DFT results

r2SCAN meta-GGA predicts that Zr3MoN6 [Cmc21] has a cell volume of 496.8 Å³ and a number of atoms in the cell of 40. GGA-PBEsol gives LaPb3 [Pm-3m] a cell volume (Z = 1) of 116.3 Å³ and a volume per atom of 29.07 Å³. DFT-LDA gives Sn3Si2C [I-4m2] a cell volume of 269.1 Å³ and a number of formula units Z of 2. PET-OMAD-S (machine-learned potential) predicts that InGa2AlAs4 [Cm] has a cell volume of 385.2 Å³ and a number of formula units Z of 2. HSE06 hybrid DFT predicts that Cu2TlAlS4 [I-42m] has a cell volume of 326.2 Å³ and a number of atoms in the cell of 16. GGA-PBEsol gives BiSbV2O8 [P2] a cell volume (Z = 1) of 188.0 Å³. DFT-LDA predicts that ordered NaSbTe0.5Se1.5 [Pm] has a cell volume of 205.4 Å³ and a number of atoms in the cell of 8. rev-vdW-DF2 gives TiMo2Se6 [P3m1] a cell volume (9 atoms) of 186.7 Å³. r²SCAN+rVV10 predicts that Fr2CuMnS4 [Fddd] has a cell volume of 1868 Å³, a number of atoms in the cell of 64 and a volume per atom of 29.18 Å³. GGA-PBEsol predicts that Mn2IrGe [P4/mmm] has a cell volume (4 atoms) of 51.43 Å³ and a volume per atom of 12.86 Å³. rVV10 gives Hf3Zr2S8Te2 [Cm] a cell volume of 755.0 Å³, a number of formula units Z of 2 and a volume per atom of 25.17 Å³. HSE06 hybrid DFT gives SrSnTeO6 [P312] a cell volume (Z = 1) of 131.3 Å³ and a volume per atom of 14.59 Å³.